Simulation summary

Within r2SCAN+rVV10, glassy Zr-Sr-O (cation ratio Zr:Sr = 95:5) (remark: a learned potential made the glass) is found to have a phonon contribution to the entropy at 300 K of 2.27 k_B per atom and a zero-point vibrational energy of 67.6 meV per atom. Within r²SCAN, melt-quenched amorphous Fe-Ni-P (30 at.% Ni and 24 at.% P, balance Fe) (remark: a learned potential made the glass) is found to have a phonon contribution to the entropy at 300 K of 3.43 k_B per atom and a zero-point vibrational energy of 39.9 meV per atom. amorphous Si88K12 oxide was studied in r2SCAN+rVV10 (remark: a learned potential made the glass; the cells have voids), where its phonon contribution to the entropy at 300 K equals 1.89 k_B per atom and its zero-point vibrational energy equals 100 meV per atom. melt-quenched amorphous Fe-Co-Nb (29 at.% Co and 11 at.% Nb, balance Fe) was studied in r²SCAN (remark: a learned potential made the glass; some cells are partly ordered), where its phonon contribution to the entropy at 300 K equals 3.62 k_B per atom and its zero-point vibrational energy equals 35.7 meV per atom. Within r2SCAN+rVV10, glassy tantalum bismuth silicon oxide (Ta0.67Bi0.17Si0.16O2.25) (remark: a learned potential made the glass) is found to have a phonon contribution to the entropy at 300 K of 2.48 k_B per atom and a zero-point vibrational energy of 73.7 meV per atom. Within r2SCAN+rVV10, glassy hafnium silicon bismuth oxide (Hf0.67Si0.18Bi0.15O1.925) (remark: a learned potential made the glass) is found to have a phonon contribution to the entropy at 300 K of 2.47 k_B per atom and a zero-point vibrational energy of 71.5 meV per atom. Within r2SCAN+rVV10, glassy Si0.611C0.389:H (10 at.% H, 2.130 g/cc) (remark: a learned potential made the glass) is found to have a phonon contribution to the entropy at 300 K of 1.49 k_B per atom and a zero-point vibrational energy of 103 meV per atom. Within r2SCAN+rVV10, glassy IZO (Zn:In = 56:44) (remark: a learned potential made the glass) is found to have a phonon contribution to the entropy at 300 K of 2.81 k_B per atom and a zero-point vibrational energy of 57.9 meV per atom. glassy zinc indium zirconium gallium oxide (Zn0.46In0.26Zr0.15Ga0.13O1.345) was studied in r2SCAN+rVV10 (remark: a learned potential made the glass), where its phonon contribution to the entropy at 300 K equals 2.66 k_B per atom and its zero-point vibrational energy equals 61.3 meV per atom. Within r2SCAN+rVV10, glassy Ta-La-O (cation ratio Ta:La = 84:16) (remark: a learned potential made the glass) is found to have a phonon contribution to the entropy at 300 K of 2.57 k_B per atom and a zero-point vibrational energy of 69.2 meV per atom. Within r2SCAN+rVV10, amorphous Ge17Se74Te9 (remark: a learned potential made the glass) is found to have a phonon contribution to the entropy at 300 K of 5.14 k_B per atom and a zero-point vibrational energy of 25.9 meV per atom. glassy Ti-Bi-O (cation ratio Ti:Bi = 90:10) was studied in r2SCAN+rVV10 (remark: a learned potential made the glass), where its phonon contribution to the entropy at 300 K equals 2.18 k_B per atom and its zero-point vibrational energy equals 72.5 meV per atom.